Computed values

## Heusler MnPd2Sn
r2SCAN+SOC results
magnetic moment: 4.37 μB per formula unit

## CoFe4 (No. 12)
DFT (r2SCAN) results
magnetic moment: 12.41 μB per formula unit

## OsTiW (No. 99)
DFT (r2SCAN) results
magnetic moment: 0.00 μB per formula unit

## LiMo3O12V (No. 6)
r2SCAN+rVV10 results
magnetic moment: 0.00 μB per formula unit

## B2MoNb (No. 38)
DFT (r2SCAN) results
magnetic moment: 0.00 μB per formula unit

## Ga2O5Pb (No. 14)
hybrid DFT (HSE06) results
magnetic moment: 0.00 μB per formula unit

## FeHf2NaO6 (No. 38)
DFT (r2SCAN) results
remark: not the ground state
magnetic moment: 5.0 μB per formula unit

## Sr2Cu2ZrSe5 (C2/m)
hybrid DFT (HSE06) results
magnetic moment: 0.00 μB per formula unit